DFT-PBE predicts that cesium hexachlorostannate(IV) (Cs2SnCl6) (I4/mmm) has a conventional cell volume (Z = 2) of 618.9 Å³.
DFT-PBEsol gives intermetallic NiPdBe2 (P4/mmm) a unit cell volume of 39.24 Å³ and a number of atoms in the cell of 4.
DFT-PBE predicts that indium aluminum oxide (In3AlO6) (R3) has a volume of the unit cell (hexagonal axes) of 357.7 Å³ and a number of atoms in the cell of 30.
optB86b-vdW gives ZrBiH (P-6m2) a unit-cell volume of 51.51 Å³, a number of atoms in the cell of 3 and a volume per atom of 17.17 Å³.
DFT (LDA) gives zinc silicate (Zn2SiO4) (I-42m) a cell volume of 164.4 Å³ and a number of formula units Z of 2.
SG4 predicts that BaLa2SnO6 (R-3) has a unit cell volume (hexagonal axes, Z = 3) of 500.4 Å³.
DFT-HSE06 predicts that strontium titanium oxide (Sr4Ti3O10) (I4/mmm) has a unit cell volume (34 atoms) of 425.7 Å³.
DFT-r2SCAN predicts that tantalum zirconium silicide (TaZrSi) (Fmmm) has a unit cell volume of 417.4 Å³ and a number of atoms in the cell of 24.
r2SCANh gives Ge2ON2 (Cmc2_1) a volume of the unit cell (Z = 4) of 274.6 Å³ and a volume per atom of 13.73 Å³.
DFT-PBEsol gives calcium magnesium silicide (Ca2MgSi3) (Pnnm) a cell volume of 511.9 Å³ and a number of atoms in the cell of 24.
DFT-PBEsol predicts that wurtzite boron phosphide (P6_3mc) has a conventional cell volume of 46.17 Å³ and a number of formula units Z of 2.
DFT-r2SCAN predicts that intermetallic Sc3Ru4In (Im-3m) has a volume of the conventional unit cell (16 atoms) of 261.1 Å³.
DFT (LDA) predicts that thenardite (anhydrous sodium sulfate) (Fddd) has a unit cell volume (56 atoms) of 661.9 Å³.
DFT-PBEsol predicts that intermetallic La6Pt2Au (P-31m) has a volume of the unit cell (9 atoms) of 301.3 Å³ and a volume per atom of 33.47 Å³.
r2SCAN+U gives barium cobalt osmium oxide (Ba4CoOs2O12) (R-3m) a unit-cell volume (hexagonal axes, Z = 3) of 780.3 Å³.
DFT-PBEsol gives calcium titanium lead oxide (CaTiPb2O6) (F-43m) a unit-cell volume (Z = 4) of 529.4 Å³.
DFT-r2SCAN predicts that V3NF5 (Pmn2_1) has a volume of the conventional unit cell of 210.4 Å³ and a number of atoms in the cell of 18.
DFT-r2SCAN gives ZnAlON (Pmm2) a cell volume of 44.08 Å³, a number of atoms in the cell of 4 and a volume per atom of 11.02 Å³.
DFT (LDA) predicts that sodium hydrogen selenide (NaHSe) (I4mm) has a unit cell volume (6 atoms) of 118.3 Å³.
rSCAN predicts that zircon-type lanthanum vanadate has a conventional cell volume (24 atoms) of 363.4 Å³ and a volume per atom of 15.14 Å³.
DFT-PBEsol predicts that Mg3S2Se (R3) has a unit cell volume (hexagonal axes) of 851.5 Å³ and a number of atoms in the cell of 36.
MACE-MPA-0 (machine-learned potential) predicts that indium aluminum antimonide (InAlSb2) (R3m) has a cell volume (hexagonal axes, 12 atoms) of 394.6 Å³.
EAM (force field) predicts that Pt3Pd2Cu (P-3m1) has a volume of the unit cell (Z = 1) of 84.91 Å³ and a volume per atom of 14.15 Å³.
PET-OMAD-S (machine-learned potential) predicts that Pb3PSb (Pmm2) has a cell volume V of 167.8 Å³, a number of atoms in the cell of 5 and a volume per atom of 33.56 Å³.